DFT results

When BaGaGe (P63/mmc) is calculated with r2SCAN, the average Ba Bader charge is 1.20 e, the average Ga Bader charge is -0.28 e and the average Ge Bader charge is -0.91 e.
We ran r2SCAN+rVV10 on MgSr2As2 (Ibam) and found that its mean Sr Bader volume is 21.2 Å^3, its mean Mg Bader volume is 6.5 Å^3 and its mean As Bader volume is 45.9 Å^3.
We ran r2SCAN+U on WScSr2O6 (R-3) and found that its magnetization M is 0.0 μB/atom.
When Cu3RhY4 (Pmm2) is calculated with r2SCAN, the Cu–Cu nearest-neighbor distance is 2.62 Å, the Rh–Cu nearest-neighbor distance is 2.72 Å, the Y–Rh nearest-neighbor distance is 2.84 Å and the Y–Cu nearest-neighbor distance is 2.87 Å.
We ran HSE06 on NpCe2La3N6 (C2/m) and found that its calculated band gap is 0.0 eV.
We ran HSE06 on Ba3C2N4Te (Pnnm) and found that its volume per atom is 24 Å³ per atom.
When Mg3S2Te (P6_3mc) is calculated with SevenNet-l3i5 (machine-learned potential), the formation enthalpy is -1.2 eV atom⁻¹.
When a self-localized hole in scheelite-type ZnSrF4 is calculated with r2SCAN, the self-trapping energy E_ST is 1.53 eV, the energy level above the valence band maximum is 3.27 eV, the distortion energy E_dist is 1.74 eV and the migration barrier is 0.57 eV.
When Bi2Te3 on WSe2 is calculated with HSE06 with r2SCAN's spin-orbit shift, the calculated E_g(bottom layer) is 1.72 eV.
When Pt9Zr2Sc (P4/mmm) is calculated with r2SCAN, the elastic stiffness constant C11 is 337 GPa, the elastic stiffness constant C12 is 181 GPa, the elastic stiffness constant C13 is 183 GPa, the elastic stiffness constant C33 is 335 GPa, the elastic stiffness constant C44 is 131 GPa and the elastic stiffness constant C66 is 131 GPa.
When C17H16ClN3O2 (P-1) is calculated with r2SCAN+rVV10, the distance to the convex hull is 251 meV atom⁻¹, the atomisation energy per atom is 4.98 eV atom⁻¹ and the crystal density is 1.48 g cm⁻³.
We ran r2SCAN on Pt4La2P3 (I-4m2) and found that its Pt–P nearest-neighbor distance is 2.35 Å and its La–P nearest-neighbor distance is 3.15 Å.
We ran r2SCAN on PtRhFeTa (Pmmm) and found that its ħω_p is 4.16 eV, its RMS Fermi velocity is 5.77 ×10⁵ m/s, its bulk resistivity × electron mean free path is 17.6 ×10⁻¹⁶ Ω m², its minimum plasma frequency is 4.13 eV, its maximum plasma frequency is 4.22 eV and its product of bulk resistivity and mean free path (ρ_0λ) along the optimal axis is 16.1 ×10⁻¹⁶ Ω m².
When BiCdO2F (P2_1/m) is calculated with HSE06+D3, the volume per atom is 16 Å³ per atom.
When VO3H (P2_1/m) is calculated with r2SCAN+rVV10 shifted to the HSE06 gap, the direct absorption edge (α = 1 μm⁻¹) is 3.61 eV, the calculated offset of the absorption onset above the band gap is 0.16 eV, the direct absorption edge (α = 10 μm⁻¹) is 3.75 eV, the absorption coefficient at 589 nm from direct transitions is 0.00 per μm and the maximum theoretical PV efficiency for a 0.5-micrometer-thick absorber (direct absorption only) is 0.8 %.
When YAg(CO3)2 (C2/c) is calculated with r2SCAN, the static relative permittivity is 8.
When LiNaTe (Pnma) is calculated with r2SCAN+rVV10, the average Na Bader charge is 0.84 e, the average Li Bader charge is 0.87 e and the average Te Bader charge is -1.71 e.
We ran r2SCAN on PrKF4(100) surface (Pnma) (a half-occupied layer of F termination above 2 F and F) and found that its outward displacement of the outermost F atoms relative to the slab centre is -0.17 Å.
We ran r2SCAN on Ca6Ga2Al (Immm) and found that its formation enthalpy is -0.3 eV atom⁻¹.
When W-site Rh in wolframite-type magnesium tungstate (P2/c) (1 in every 8 substituted) is calculated with vdW-DF-cx, the cell spin magnetic moment is 3 μB and the highest spin moment of any atom is 1.226 μB.
We ran r2SCAN on Ga2Rh2Y (I4/mmm) and found that its spectral width of the indefinite-permittivity range is 0.00 eV and its average imaginary part of the interband relative permittivity (800–2500 nm) is 24.
We ran r2SCAN on Ge3Si2C (Cm) (under an applied pressure of 6 GPa) and found that its volume per atom is 17 Å³ per atom.
When ZnAuBa2 (P4/mmm) is calculated with r2SCAN, the lightness in the CIE L*a*b* color space is 73, the CIE 1976 a* coordinate is -4, the yellowness (b*) is -2 and the CIELAB chroma is 5.
When CoMg2Br6 (P-31m) is calculated with r2SCAN+U+rVV10, the volume per atom is 26 Å³ per atom.